DFT results

Crystal  Symmetry  Theory  Result
CaMgAsO4F  C2/c  HSE  conventional cell volume (32 atoms) 393.8 Å³
Br6Ca2Sn  R-3m, No. 166  r2SCAN+rVV10  conventional cell volume (hexagonal axes) 883.2 Å³; number of atoms in the cell 27; volume per atom 32.71 Å³
Ge5N8Si  R-3m, No. 166  r²SCAN  conventional cell volume (hexagonal axes) 403.7 Å³; number of formula units Z 3
Zr4PtCu  P4/mmm  r²SCAN  conventional cell volume (Z = 1) 118.4 Å³; volume per atom 19.74 Å³
O5Ta2  Pmm2, No. 25  PET-OMat-S (machine-learned potential)  conventional cell volume (14 atoms) 179.0 Å³
In3La  Pm-3m, No. 221  r2SCAN+rVV10  conventional cell volume 106.3 Å³; number of formula units Z 1
Li2AgSn  Fm-3m  PET-OMat-S (machine-learned potential)  conventional cell volume 277.8 Å³; number of atoms in the cell 16
Ba4Co2O9  P-3m1, No. 164  r²SCAN  conventional cell volume 222.8 Å³; number of formula units Z 1; volume per atom 14.85 Å³